Simulation summary

CeYbCuTe₃ (Cmcm)
functional: r2SCAN+rVV10
electrons per atom (filled shells, Ce 5d): 2.0
electrons per atom (filled shells, Ce 4f): 1.3
band centre from the valence band top (filled shells, Ce 4f): -0.56 eV
electrons per atom (filled shells, Yb 5d): 1.6
electrons per atom (filled shells, Yb 4f): 13.9
band centre from the valence band top (filled shells, Yb 4f): -0.06 eV